orthorhombic nickel germanide (011)/tetragonal bismuth oxyselenide (112)
functional: r2SCAN+rVV10
minimum distance across the interface d$_{min}$: 1.85 angstrom

La$_{2}$AuSi (Amm2, #38)
functional: r2SCAN
mean atomic volume: 27.3 Å³ per atom

PdPt$_{5}$NiSn (Pmmm, #47)
functional: SOGGA
theoretical bandgap energy: 0.00 eV

Cd$_{2}$Co$_{3}$O$_{8}$ (C2/m, #12)
functional: Meep, on r2SCAN with the gap of HSE06
wire-grid PER at 193 nm: 25.6 dB
wire-grid polarizer transmittance at 193 nm: 28 %

CrTa2S6 (P-31m)
functional: r2SCAN+rVV10
interlayer sliding barrier: 2.29 meV/Å^2
interlayer sliding barrier (at the harder gap if there are two): 2.29 meV/Å^2

LaCeO$_{2}$Se (P3m1, #156)
functional: r2SCAN
principal component of the electric field gradient at the lanthanum site: -1.48 ×10²¹ V/m²
La-site field-gradient asymmetry parameter: 0.00
La NQCC (absolute value): 7.38 MHz
highest zero-field quadrupole resonance frequency of the La nuclei: 1.58 MHz
principal component of the electric field gradient at the selenium site: 4.32 ×10²¹ V/m²
Se-site field-gradient asymmetry parameter: 0.00

Ca$_{2}$SnGeTe$_{4}$ (P2/m, #10)
functional: PBEsol
theoretical largest energy gap near the Fermi level: 1.054 eV
theoretical E$_{LUMO}$ − E$_{HOMO}$: 1.054 eV

CsRbGe$_{2}$F$_{6}$ (Pm, #6), lattice parameters set to CsKGe$_{2}$F$_{6}$ values
functional: PET-MAD-S 1.6 (machine-learned potential)
softest optical mode frequency at q = 0 (negative if unstable): 31.86 cm^-1

RhGa$_{6}$ (C2/c, #15)
functional: r2SCAN
unscreened free-carrier plasma energy ħω_p: 5.05 eV
lowest bare plasma energy over all polarisations: 4.34 eV
ħω of the lowest plasmon: 14.92 eV
−ε′/ε″ (633 nm): 0.29
solar absorptance of an opaque sample: 30 %
visible light transmittance of a 10 nm film: 12 %

AgCuF$_{5}$ (Cmcm, #63)
functional: r2SCAN+rVV10
mean atomic volume: 14.5 Å³ per atom

Na$_{2}$LiAgAu$_{2}$C$_{6}$ (C2, #5)
functional: r2SCAN+D4
theoretical bandgap energy: 2.14 eV

TiP$_{2}$O$_{6}$F$_{2}$ (P$\bar{3}$m1, #164), biaxial ε$_{∥}$ = +1.5%, (0001) plane
functional: SevenNet-l3i5+D3(BJ) (machine-learned potential)
mean atomic volume: 13.1 Å³ per atom

β-Ga2O3/β-Al0.5In0.25Ga1.25O3 on β-Ga2O3(001)
functional: a dielectric-dependent hybrid + spin-orbit coupling
barrier height for electrons going from β-Ga$_{2}$O$_{3}$ to β-Al$_{0.5}$In$_{0.25}$Ga$_{1.25}$O$_{3}$: 0.185 eV
theoretical bandgap of β-Ga$_{2}$O$_{3}$: 5.041 eV
theoretical bandgap of β-Al$_{0.5}$In$_{0.25}$Ga$_{1.25}$O$_{3}$: 5.159 eV

SnMo(PO$_{4}$)$_{2}$ (C2/m, #12)
functional: r2SCAN+U
principal component of the electric field gradient at the tin site: -8.49 ×10²¹ V/m²
Sn-site field-gradient asymmetry parameter: 0.63
principal component of the electric field gradient at the molybdenum site: 14.8 ×10²¹ V/m²
Mo-site field-gradient asymmetry parameter: 0.69
Mo NQCC (absolute value): 7.87 MHz
highest zero-field quadrupole resonance frequency of the Mo nuclei: 2.19 MHz

B33 TiNi (Cmcm)
functional: r2SCAN
elastic tensor component C$_{11}$: 222 GPa
elastic tensor component C$_{12}$: 99.7 GPa
elastic tensor component C$_{13}$: 142 GPa
elastic tensor component C$_{22}$: 275 GPa
elastic tensor component C$_{23}$: 143 GPa
elastic tensor component C$_{33}$: 262 GPa

Mg$_{3}$Ag$_{12}$Zn (P4/mmm, #123)
functional: r2SCAN
avg. Bader vol. (Mg): 6.2 Å3
avg. Bader vol. (Ag): 20.3 Å3
avg. Bader vol. (Zn): 14.0 Å3

La$_{2}$N$_{2}$Se (C2/c, #15), at T = 600 K
functional: r2SCAN
κ$_{L}$ ∥ a (within one 100 nm grain): 1.3 W/mK
lattice thermal conductivity along the b axis within a single 100 nm grain: 1.4 W/mK
c-axis lattice thermal conductivity of a single 100 nm grain: 1.4 W/mK

Ca5Pb3 (P63/mcm)
functional: r2SCAN
theoretical bandgap energy: 0.00 eV

GeMoO$_{4}$ (Pc, #7)
functional: r2SCAN
mean atomic volume: 10.2 Å³ per atom

Hf2SiS6 (P-31m)
functional: rev-vdW-DF2
formation energy: -1.29 eV per atom

SrMg2(AsO4)2 (P-1), at 600 K
functional: r2SCAN
force from third-order IFCs as % of that from second-order IFCs at classical thermal displacements: 22
percent of heat-carrying phonon scattering due to four-phonon processes: 12
percentage of lattice thermal conductivity from wave-like tunnelling: 37

La$_{2}$MgAu$_{3}$Ga$_{4}$ (P$\bar{4}$m2, #115)
functional: r2SCAN
remark: metallic, and in good metals electrons carry most of the heat
K/G: 2.42
P-wave velocity V$_{P}$: 3.90 km/s
transverse speed of sound: 2.01 km/s
Debye velocity: 2.25 km/s
Debye temp.: 242 K
minimum lattice contribution to the thermal conductivity: 0.58 W/mK

WZn6 (Fm-3m)
functional: r2SCAN
nearest-neighbour bond length d(W–Zn): 2.69 angstrom

cubic carbon(100)/rhombohedral Ba$_{2}$NF(10$\bar{1}$4)
functional: r2SCAN+rVV10
minimum distance across the interface d$_{min}$: 1.27 angstrom

beta-GaSe (P63/mmc), holes
functional: r2SCAN + spin-orbit coupling
Seebeck coefficient (1e+18 cm⁻³ doping, 900 K): 579 μV/K
Seebeck coefficient (1e+19 cm⁻³ doping, 900 K): 382 μV/K
Seebeck coefficient (1e+20 cm⁻³ doping, 900 K): 193 μV/K

RhPd2Bi (P4/mmm)
functional: HSE06
theoretical band gap in the presence of spin-orbit coupling: 0.00 eV

layered antiperovskite Na$_{4}$OI$_{2}$, holes in the valence band
functional: HSE06 + spin-orbit coupling
Seebeck coefficient (1e+18 cm⁻³ doping, 300 K): 675 μV/K
Seebeck coefficient (1e+19 cm⁻³ doping, 300 K): 478 μV/K
Seebeck coefficient (1e+20 cm⁻³ doping, 300 K): 289 μV/K
Seebeck coefficient (1e+21 cm⁻³ doping, 300 K): 136 μV/K

Sc$_{5}$HfRu$_{6}$ (Immm, #71)
functional: r2SCAN
bulk modulus K: 161 GPa

MAX-phase Nb$_{2}$GaC, biaxial ε$_{∥}$ = +2.4%, (10$\bar{1}$0) plane
functional: GAM
mean atomic volume: 14.7 Å³ per atom

ZrCu$_{2}$Sb (P6$_{3}$/mmc, #194)
functional: r2SCAN
mean density of states in a window of roughly ±0.2 eV centred on E$_{F}$: 0.548 states/eV per atom

K2NaLuP2 (Ibam)
functional: r2SCAN+rVV10 shifted to the HSE06 gap
real part of the refractive index for E ∥ a at 589 nm: 2.48
n (E ∥ b, λ = 589 nm): 2.49
refractive index n$_{c}$ at 589 nm: 2.69

CoSnSi2 (Pmmn)
functional: r2SCAN
formation energy: -0.22 eV per atom